First-principles data

formula, space group, theory, Pa 6d partial density of states at the Fermi level per eV per Pa atom, Pa 5f partial density of states at the Fermi level per eV per Pa atom, U 6d partial density of states at the Fermi level per eV per U atom, U 5f partial density of states at the Fermi level per eV per U atom, Se 4p partial density of states at the Fermi level per eV per Se atom
Li3Pa3USe8, R-3m, r²SCAN, 0.45, 1.06, 0.27, 0.20, 0.051